crystal, space group, functional, longitudinal (P-wave) modulus fed into AMSET [GPa]
BaLaCuTe3, #62, strained cells' stresses (r2SCAN+rVV10), 63